We ran PBEsol on HfZrTi2O8 (P422) and found that its unit cell volume is 124.2 Å³ and its number of formula units Z is 1.

We ran CAM-B3LYP on AgIn2SbTe2 (I-4m2) and found that its cell volume V (12 atoms) is 416.0 Å³.

When Rh3O4F (Cm) is calculated with r2SCAN, the unit cell volume is 191.8 Å³, the number of atoms in the cell is 16 and the volume per atom is 11.99 Å³.

We ran r2SCAN on YCo4B (P6/mmm) and found that its conventional cell volume (Z = 2) is 147.7 Å³.

When TaIrCuAl (F-43m) is calculated with PBEsol, the unit cell volume (Z = 4) is 230.9 Å³.

When orthorhombic LaScO3 (Pnma) is calculated with PBE, the conventional cell volume is 271.0 Å³ and the number of formula units Z is 4.

When Fe3Co2Ni7 (C2) is calculated with SevenNet-0 (machine-learned potential), the volume of the unit cell is 265.1 Å³ and the number of formula units Z is 2.

When Nd2Se3 (P-3m1) is calculated with PBEsol, the volume of the conventional unit cell is 135.1 Å³ and the number of atoms in the cell is 5.

We ran r2SCAN on Sr3SiP4 (Pnma) and found that its unit-cell volume is 787.2 Å³ and its number of formula units Z is 4.

We ran vdW-DF3-opt2 on Sb2InSe4Cl (C2/m) and found that its unit cell volume (Z = 2) is 408.5 Å³.

When Cu3Sn (P-6m2) is calculated with LDA, the unit-cell volume is 58.17 Å³ and the number of atoms in the cell is 4.

When Cd5S3Se2 (R3m) is calculated with MACE-MPA-0 (machine-learned potential), the unit cell volume (hexagonal axes) is 834.9 Å³ and the number of formula units Z is 3.

When TaRuBi (F-43m) is calculated with PET-MAD-S 1.6+D3(BJ) (machine-learned potential), the cell volume V is 240.2 Å³ and the number of atoms in the cell is 12.

We ran PBE on UNiSb (F-43m) and found that its conventional cell volume is 261.2 Å³ and its number of formula units Z is 4.

We ran r2SCAN on Mn3ZnGa (I4mm) and found that its volume of the conventional unit cell is 142.2 Å³ and its number of formula units Z is 2.

We ran r2SCAN on Ba2SrBiO6 (P2_1/c) and found that its conventional cell volume is 346.0 Å³ and its number of atoms in the cell is 20.

When GeSnO4 (Cmmm) is calculated with MACE-MPA-0+D3(BJ) (machine-learned potential), the unit cell volume is 131.4 Å³ and the number of formula units Z is 2.

When BaSrRuO4 (I4mm) is calculated with LDA, the conventional cell volume is 193.0 Å³ and the number of formula units Z is 2.

We ran r2SCAN on NaLa2Sb3O11 (Pn-3) and found that its volume of the unit cell is 879.9 Å³ and its number of formula units Z is 4.

When Mg2Au4AlSn (R-3m) is calculated with r2SCAN, the cell volume V (hexagonal axes, 24 atoms) is 434.9 Å³ and the volume per atom is 18.12 Å³.

When MnFe6 (C2/m) is calculated with MEAM (force field) (remark: not the ground state), the unit cell volume (Z = 2) is 166.0 Å³ and the volume per atom is 11.86 Å³.

When NiRhAl2 (P4/mmm) is calculated with r2SCAN, the conventional cell volume is 50.44 Å³, the number of formula units Z is 1 and the volume per atom is 12.61 Å³.

When WAg (Cmmm) is calculated with LDA, the cell volume V is 62.95 Å³ and the number of atoms in the cell is 4.

We ran PET-OMat-S (machine-learned potential) on PtPdGeSi (P2_1/m) and found that its conventional cell volume (8 atoms) is 128.4 Å³ and its volume per atom is 16.05 Å³.

We ran PBE+D3(BJ) on W3MoS2Te6 (Pm) and found that its volume of the unit cell is 276.3 Å³ and its number of atoms in the cell is 12.

When W7Cu (C2/m) is calculated with PBEsol, the conventional cell volume is 244.8 Å³ and the number of formula units Z is 2.

When NaI (Fm-3m) is calculated with PBE+D3, the unit cell volume is 263.0 Å³ and the number of formula units Z is 4.

When NbPt2 (Immm) is calculated with r2SCAN, the cell volume V is 94.92 Å³ and the number of formula units Z is 2.

We ran r²SCAN+rVV10 on Sc2SnSe4 (Pnma) and found that its unit cell volume is 677.9 Å³ and its number of formula units Z is 4.

We ran r2SCAN on Ca3YNi6 (Cm) and found that its volume of the unit cell is 351.8 Å³ and its number of atoms in the cell is 20.

When W2Co3Pt4 (C2/m) is calculated with r2SCAN (remark: doubtful), the conventional cell volume (18 atoms) is 249.0 Å³ and the volume per atom is 13.83 Å³.

We ran HSE06 on BaAl2O4 (Ama2) and found that its conventional cell volume (Z = 4) is 416.1 Å³.